Calculated properties

Compound; Space group; System; Theory; Phononic part of the thermal conductivity for heat flow along the crystallographic a axis [W/mK]; b-axis lattice thermal conductivity [W/mK]; κph ∥ c [W/mK]
Sr2TmSbO6; P21/c; at 300 K; r²SCAN; 3.6; 3.6; 3.6
defect chalcopyrite HgGa2Se4; I-4; evaluated at temperature T = 300 K; r²SCAN+rVV10; 2.1; 2.1; 2.1